Calculated properties

Q: What does N12 give for stannite Cu₂ZnGeTe₄?
A: The cell volume (16 atoms) is 430.5 Å³ and the volume per atom is 26.91 Å³.

Task: estimate the r2SCAN+D3(BJ) result for Ba2GaTaO6 (space group Fm-3m).
Answer: volume of the conventional unit cell (Z = 4) 519.5 Å³

Task: estimate the DFT (r2SCAN) result for K₂CuBi (space group Cmcm).
Answer: unit-cell volume (Z = 4) 545.3 Å³ and volume per atom 34.08 Å³

Q: What does rigid-ion Morse (force field) give for BaNiO₂ (space group Cmcm) (remark: doubtful: it relaxed to a cell whose proportions differ from the given one's by over 8%)?
A: The unit cell volume is 275.1 Å³ and the number of formula units Z is 4.